HgLi2GeS2Se2 (Fmm2), +1% (001) biaxial strain | DFT-r2SCAN | electron band mass 0.19 m_e
NiCo3Pd2Ir2Si4 (Fmm2) | DFT-PBEsol | bulk modulus 242 GPa
SnRuMnTa (F-43m), absolute temperature 600 K | DFT-r2SCAN | wavenumber below which modes carry 50% of the heat in a polycrystal with 100 nm grains 107 cm⁻¹ | wavenumber below which modes carry 90% of the heat in a polycrystal with 100 nm grains 207 cm⁻¹
Sm3IrO7 (Pm) | DFT-r2SCAN | net magnetic moment excluding 4f moments 0.00 μB per formula unit
SnCdCuAgSe4 (I-4) | DFT-HSE06 | calculated minimum direct band gap 0.61 eV
Sc5MgAg6 (Immm) | DFT-r2SCAN | number of electrons in occupied 3d states per Sc atom 1.9 | scandium 3d band centre (filled states only, Fermi level at zero) -1.76 eV | number of electrons in occupied 4d states per Ag atom 9.7 | silver 4d band centre (filled states only, Fermi level at zero) -5.35 eV
NbIr3Ba4O12 (R-3m), absolute temperature 600 K | DFT-r2SCAN | wavenumber below which modes carry 50% of the heat in a polycrystal with 100 nm grains 67 cm⁻¹ | wavenumber below which modes carry 90% of the heat in a polycrystal with 100 nm grains 279 cm⁻¹
CuIrRh (P63mc) | DFT-r2SCAN | real permittivity ε′ at 633 nm -18 | imaginary permittivity ε″ at 633 nm 24
C8H16Au2N8Zn (C2/m) | r²SCAN+rVV10 and r²SCAN | strongest IR peak position 985 cm⁻¹ | band strength A of the most intense IR absorption 849 km/mol | combined IR intensity of all vibrational modes 4990 km/mol | largest ω_LO among the polar modes 3515 cm⁻¹
In2NiGeO6 (R3) | r²SCAN+U and HSE06 | elastic modulus c11 335 GPa | elastic modulus c12 161 GPa | elastic modulus c13 108 GPa | elastic modulus c33 234 GPa | elastic modulus c44 77.5 GPa | elastic modulus c14 9.4 GPa
A7 Sb | DFT-r2SCAN | bulk modulus 34 GPa; vs lab value: bulk modulus 42 GPa (trigonal)
Sn2AuAs3 (Cc) | r²SCAN + spin-orbit coupling (remark: The undoped crystal's own electrons and holes change the coefficient by 10 μV/K or more up to 10²⁰ per cm³ at 300 K, up to 10²⁰ at 600 K and up to 10²¹ at 900 K, and the second set's often at heavier doping and lower temperature too. Those values, of which some even have their sign reversed, hang on the overlap, and on giving electrons and holes the same relaxation time. r2SCAN can close a real gap. HSE06 gives these bands no gap) | intrinsic Seebeck coefficient at room temperature -10 μV/K | intrinsic Seebeck coefficient at 600 K -24 μV/K | intrinsic Seebeck coefficient at 900 K -36 μV/K
Mg5Ga2 (C2/c) | DFT-r2SCAN | interband imaginary permittivity ε″ at 3 eV 11 | interband imaginary permittivity ε″ at 5 eV 2.0
BeLiRbF4 (P63) | DFT-HSE06 | calculated electronic band gap 9.20 eV
Ni2Zn3Si (Fd-3m) | DFT-r2SCAN | ρ(300 K) 14.0 μΩ·cm
non-crystalline Ge15As22Te63 | r²SCAN+rVV10 (remark: a learned potential made the glass) | average Z*(As) 0.75 e | average Z*(Ge) 2.02 e | average Z*(Te) -0.73 e
GaCdGd (P-62m) | DFT-r2SCAN | Gd 5d projected DOS at the Fermi level (states/eV per Gd atom) 0.22 | Gd 4f projected DOS at the Fermi level (states/eV per Gd atom) 0.011 | Cd 4d projected DOS at the Fermi level (states/eV per Cd atom) 0.004 | Ga 4s projected DOS at the Fermi level (states/eV per Ga atom) 0.002 | Ga 4p projected DOS at the Fermi level (states/eV per Ga atom) 0.095
Zn2Au6Mg (P-3m1) | DFT-r2SCAN | interband imaginary permittivity ε″ at 3 eV 6.2 | interband imaginary permittivity ε″ at 5 eV 4.5
Mn3CoNi2 (R32) | DFT-r2SCAN | volume per atom 12.2 Å³ per atom
PbxIr1−xO2 (x = 0.25) (P42/mnm), chemically disordered alloy | DFT-r2SCAN | average magnitude of the local Ir spin moment (atomic spheres) 0.17 Bohr magnetons
hexagonal MoTe2(0001) deposited on InBr(111) | r²SCAN+rVV10 | work of separation per unit area 0.32 J/m2 | shortest nearest-neighbour distance across the interface 3.44 Å | interface dipole -0.06 eV
Hf(10-11) contact to SiC(110) [F-43m] | r²SCAN+rVV10 with HSE06 band edges (remark: this method failed a lab check: a barrier's change between two metals on one substrate) | n-type Schottky barrier 0.72 eV | p-type Schottky barrier 1.51 eV; vs lab value: Hf on SiC (6H): Schottky barrier for electrons 0.97 eV
In2GeSe (I-42d), Ge self-interstitial (Ge_i) | DFT-HSE06 (remark: further charges may be stable) | charge-state transition level (+/2+) referenced to the VBM 0.48 eV | charge-state transition level (+/2+) under the CBM 0.01 eV | charge-state transition level (0/+) referenced to the VBM 0.49 eV | charge-state transition level (0/+) under the CBM 0.00 eV
Hf6C5 (C2/m) | DFT-r2SCAN | elastic modulus c11 421 GPa | elastic modulus c12 93.1 GPa | elastic modulus c13 102 GPa | elastic modulus c22 432 GPa | elastic modulus c23 101 GPa | elastic modulus c33 436 GPa
Pt6CuSn (P4/mmm) | DFT-r2SCAN | mean Bader charge on platinum atoms -0.29 e | mean Bader charge on copper atoms 0.49 e | mean Bader charge on tin atoms 1.27 e
CrSbO4 (Cmmm) | r²SCAN+U | mean Bader charge on chromium atoms 1.95 e | mean Bader charge on antimony atoms 3.09 e | mean Bader charge on oxygen atoms -1.26 e
Sr3Si0.5Ge0.5O (Pnma), chemically disordered alloy | r²SCAN+rVV10 | volume per atom 25.4 Å³ per atom
La8Ge3AsTe4 (R-3m) | r²SCAN+rVV10 | σ_abs/V for a small spherical nanoparticle in water at λ = 400–700 nm 12 μm²/μm³ | σ_abs/V for a small spherical nanoparticle in water at λ = 700–1350 nm 5.8 μm²/μm³
Ag2ZnGeSSe3 (Cm) | DFT-r2SCAN | volume per atom 23.9 Å³ per atom
Mg2Ba2P3 (C2/m), electron carriers | HSE06 + spin-orbit coupling | thermoelectric power (TEP) at room temperature with doping of 1e+18 per cubic centimetre -528 μV/K | thermoelectric power (TEP) at room temperature with doping of 1e+19 per cubic centimetre -331 μV/K | thermoelectric power (TEP) at room temperature with doping of 1e+20 per cubic centimetre -142 μV/K | thermoelectric power (TEP) at room temperature with doping of 1e+21 per cubic centimetre -11 μV/K
1T-HfTe2 (P-3m1), Cd substituting for Hf, 1 in 9 | PET-OMat-S (machine-learned potential) (remark: doubtful: it includes the strain energy of another functional's geometry) | substitutional energy 2.60 eV
V2TiCN2 (Cm) | HSEsol | electronic DOS in a window of about ±0.2 eV centered on the Fermi energy 0.244 states/eV per atom